Simulation summary

formula  symmetry  functional  remark  mean Fermi velocity [10⁵ m/s]
intermetallic BeZn2  I4/mmm  LAK  doubtful  11.39